Calculated properties

wurtzite InAs; r2SCAN; conventional cell volume: 114.0 Å³; number of atoms in the cell: 4
Zr3Ni3Al2Ga (Amm2, #38); MACE-MPA-0 (machine-learned potential); conventional cell volume (18 atoms): 287.1 Å³
MgAl2Te4 (I422, #97); r2SCAN; conventional cell volume (Z = 2): 425.9 Å³
TaMnPt2 (Fmmm, #69); HSEsol; conventional cell volume (Z = 4): 241.2 Å³
La2YCu3O6 (C2/m, #12); r2SCAN; conventional cell volume: 411.0 Å³; number of formula units Z: 2; volume per atom: 17.13 Å³
TiO2 (Pna21, #33); r2SCAN; conventional cell volume: 290.6 Å³; number of formula units Z: 4; volume per atom: 24.22 Å³
NbMo3 (P2/m, #10); SevenNet-0 (machine-learned potential); conventional cell volume (Z = 1): 66.00 Å³
LaGaSb2 (C2221, #20); PET-OMat-S (machine-learned potential); conventional cell volume: 451.0 Å³; number of atoms in the cell: 16